compound & space group & case & theory & maximum directional κ$_{lat}$ at T = 300 K from the phonon BTE with PBEsol force constants [W m-1 K-1] & PBEsol-BTE mean phonon thermal conductivity at 300 K neglecting phonon-isotope scattering [W m-1 K-1] & PBEsol-BTE ratio of four-phonon to total scattering for heat-transporting modes at T = 300 K [%] & Λ$_{50}$ (PBEsol phonon BTE, 300 K) [nm] & a-axis lattice thermal conductivity at 300 K (BTE, PBEsol) [W m-1 K-1] & BTE-calculated LTC parallel to the b axis at 300 K using the PBEsol functional [W m-1 K-1] \\
\hline
AlCdAsSe & R3m, rhombohedral & temperature: 300 & GGA-PBEsol & 10.82 & 10.08 & 19.9 & 49.7 & 10.82 & 10.82 \\